Calculated properties

## Cd2Ge2AsP3 [C2], (100) surface, ending in half a plane of AsP over CdGe, from the bulk band edges
r2SCAN results
valence band maximum below the vacuum level: 5.32 eV